First-principles data

## CAl4F6O in R3m
rVV10 results
volume of the unit cell (hexagonal axes): 668.9 Å³
number of atoms in the cell: 36

## Sn3SiC2 in #1
r2SCAN results
volume of the unit cell (6 atoms): 116.3 Å³

## Mg2HfNb3N6 in #12
r2SCAN results
volume of the unit cell (24 atoms): 255.4 Å³

## YIrAl in #189
N12 results
volume of the unit cell (9 atoms): 167.7 Å³

## BiSbSe3 in #160
PET-OMAD-S+D3(BJ) (machine-learned potential) results
volume of the unit cell (hexagonal axes, Z = 3): 385.1 Å³

## Sc4CdCu2Zn in #166
PET-MAD-S 1.6 (machine-learned potential) results
volume of the unit cell (hexagonal axes): 444.2 Å³
number of formula units Z: 3

## Pd6Ni in #12
EAM (force field) results
volume of the unit cell (Z = 2): 200.5 Å³

## HfNbTe in #129
r2SCAN+D4 results
volume of the unit cell: 140.4 Å³
number of formula units Z: 2